Cu2SiSe3 in Cc, No. 9
functional: r2SCAN meta-GGA
field gradient Vzz (Si): -2.81 ×10²¹ V/m²
field gradient's asymmetry (Si): 0.74